Simulation summary

| Formula | Symmetry | System | Functional | Result |
|---|---|---|---|---|
| CoCrO3 | R-3 | - | r²SCAN+U | m*$_{DOS}$ (electrons) 15 mₑ; N$_C$ (300 K) 1.4e+21 cm^-3; energy distance to the next-lowest conduction band with the same spin orientation 0.00 eV; m$_h$* 5.3 mₑ; valence band DOS mass 5.2 mₑ; effective density of states in the valence band at 300 K 3e+20 cm^-3 |
| SrTeS3 | P21/m, no. 11 | - | r²SCAN+rVV10 shifted to the HSE06 gap | static refractive index n(0) 3.27; electronic part of the relative permittivity (ε$_{el}$) 10.7; optical constant n at 589 nm 4.18; optical anisotropy Δn in the long-wavelength limit 0.636; 589 nm birefringence 1.565; E$_{onset}$ (direct absorption, α = 1/μm) 1.19 eV |
| ordered ZrSe$_{0.5}$S$_{1.5}$ | C2/m, no. 12 | Nb replacing Zr, atomic position 4i: 0.25, 0, 0.12 | r²SCAN+rVV10 with HSE06 band edges | E$_{ZPL}$ (hole capture, initial charge 0) 0.92 eV; relaxation energy E$_{rel}$ (hole capture, initial charge 0) 0.28 eV; average phonon energy for hole capture in charge state 0 29 meV; Huang–Rhys factor (lower bound) for hole capture in the 0 charge state 9.5; ΔE$_b$ (classical, nonradiative hole capture, q = 0) 0.38 eV; PL peak position for radiative hole capture by the 0 charge state 0.64 eV |
| Y$_3$Fe | Pnma, no. 62 | - | r²SCAN | mean net atomic charge of Y from Bader analysis 0.92 e; mean net atomic charge of Fe from Bader analysis -2.66 e |
| (CH$_7$N$_4$)$_2$(C$_3$H$_2$N$_8$) | P2$_1$, no. 4 | - | r²SCAN | formation energy per atom -0.04 eV atom⁻¹ |
| MgHfRhIn | P4mm, no. 99 | - | r²SCAN | interband contribution to ε$_2$ at 3 eV 17; interband contribution to ε$_2$ at 5 eV 9.2 |
| K$_2$TiO$_3$ | Cmcm, no. 63 | - | r²SCAN | cell volume per atom 15.8 Å^3/atom |
| BaBiTe$_2$F | P4/nmm, no. 129 | - | r²SCAN+rVV10 | 5p-projected electron count per Ba site in the occupied bands 6.0; VBM-referenced center of mass of the occupied Ba 5p partial DOS -12.19 eV; 6s-projected electron count per Bi site in the occupied bands 1.9; VBM-referenced center of mass of the occupied Bi 6s partial DOS -10.74 eV; 6p-projected electron count per Bi site in the occupied bands 2.5; VBM-referenced center of mass of the occupied Bi 6p partial DOS -3.18 eV |
| MgIr$_3$B | P-62m, no. 189 | - | r²SCAN | formation energy per atom -0.39 eV atom⁻¹ |
| LuYO$_3$ | P6$_3$/mmc, no. 194 | - | HSE06 | theoretical VBM–CBM gap 4.81 eV |
| C$_8$H$_9$NO$_6$ | P-1, no. 2 | - | r²SCAN+rVV10 | theoretical minimum vertical gap between the valence and conduction bands 3.07 eV |
| Ag$_3$ZnAl$_2$ | Pmmn, no. 59 | - | r²SCAN | real part of the relative permittivity at 633 nm -11; imaginary part of the dielectric function at 633 nm 28 |
| Ti5Te4 | I4/m | - | r²SCAN | d$_{NN}$(Ti–Te) 2.83 Å |
| Cu$_3$MnV$_4$O$_{14}$ | P1, no. 1 | - | r²SCAN+U | average spin moment per Mn atom including induced moments 5 Bohr magnetons |
| ordered Rb$_{0.5}$Na$_{0.5}$Tl$_2$ | P6/mmm, no. 191 | - | r²SCAN | D(E$_F$) with spin-orbit interaction 0.37 per eV per atom |
| Pt$_8$Al | I4/mmm, no. 139 | - | r²SCAN | resistivity–mean free path product along the worst axis 7.18 ×10⁻¹⁶ Ω m² |
| SrRuO$_3$ (001) surface | P2$_1$/m, no. 11 | top layer O, then RuO, from the bulk band edges | r²SCAN | surface electron affinity 3.75 eV |
| ordered InP$_{0.25}$As$_{0.75}$ | Pm, no. 6 | - | PET-OMAD-S (machine-learned potential) | cell volume per atom 27.5 Å^3/atom |
| chalcopyrite MgSiAs2 | I-42d | at 600 K | r²SCAN | median mean free path of heat-carrying phonons 100 nm; median group velocity of heat-carrying phonons 2.8 km/s; κ-weighted median phonon relaxation time 32 ps |
| Si$_{0.025}$Hf$_{0.975}$O$_2$ | P2$_1$/c, no. 14 | random alloy | r²SCAN | ΔH$_{mix}$ 15.7 meV atom⁻¹; regular-solution interaction parameter 1.934 eV per shared site; ρ 9.95 g/cm3; V/V$_{Vegard}$ − 1 0.6 % |
| Ba$_2$Mg$_{12}$Ge$_7$ | P-3, no. 147 | - | r²SCAN shifted to the HSE06 gap | ordinary index n$_o$ at 589 nm (E ⊥ c) 5.18; refractive index n in the crystallographic c direction at λ = 589 nm 5.19 |
| pseudobrookite-type Al$_2$TiO$_5$ | - | Al 2p3/2 core level | HSE06 | electron binding energy with the valence band edge E$_v$ taken as zero 70.88 eV |
| La$_6$Co$_{13}$Sn | I4/mcm, no. 140 | - | r²SCAN | ρ 7.49 g/cm3 |
| Ba$_8$As$_3$PI$_4$ | R-3m, no. 166 | - | r²SCAN+rVV10 | energy above the convex hull 1 meV atom⁻¹; cohesive energy 4.02 eV atom⁻¹; ρ 4.72 g/cm3; ΔH$_f$ (incl. SOC) -1.738 eV atom⁻¹ |